Simulation summary

Compound  Space group  System  Theory  Remark  Total (electronic + ionic) dielectric constant  experiment
Ca₆NiN₅  P6₃/mcm  -  r2SCAN and HSE06  -  14  -
Cs₂MgCdBr₆  Fm3̄m  -  DFT (PBEsol)  -  13  -
GaAl₄As₅  I4̄m2  -  DFT (PBEsol)  -  12  -
TaAsO4  P-1  -  r2SCAN meta-GGA  -  17  -
AgCuAl₂O₄  P6̄m2  -  DFT (PBEsol)  -  10  -
SnHfSiGeO₇  P1  -  DFT (PBEsol)  -  20  -
MgHgO₂  R3̄m  -  DFT (PBEsol)  -  9  -
Rh₂Bi₂SeS  P2₁  -  DFT (PBEsol)  doubtful  41  -
Ag₂TeS₃  Cc  -  r2SCAN meta-GGA  -  12  -
K(NH3)2NH2  C2221  -  r2SCAN and r2SCAN+rVV10  -  6  -
LaAlO₃  Imma  -  r2SCAN+D3(BJ)-ATM  -  26  LaAlO3 (phase not stated): static permittivity = 25 (at microwave frequencies)
Mn₄B₂S₆O₂₅  P3̄  -  r2SCAN+U and HSE06  -  6  -
Na₂LiInBrCl₅  P1  -  DFT (PBEsol)  -  7  -
SrCaLaSbO₆  Pc  -  r2SCAN meta-GGA  -  17  -
Sr₂TaN₃  C2/c  -  r2SCAN meta-GGA  -  14  -
CaSc2MoO6  P1  -  r2SCAN+U and HSE06  -  16  -
KVOF₄  P2₁/c  -  r2SCAN meta-GGA  -  7  -
MgMoN₂  P6₃/mmc  -  DFT (PBEsol)  -  15  -
Mg₃₁ZnO₃₂  Pm3̄m  -  r2SCAN meta-GGA  -  10  -
Rb₆Cl₂I₃Br  C2  -  r2SCAN meta-GGA  -  6  -
Ba₂Co(OH)₆  P2₁/c  -  r2SCAN+U and HSE06  -  13  -
SrNiSeO₆  P312  under 6 GPa pressure  r2SCAN meta-GGA  -  10  -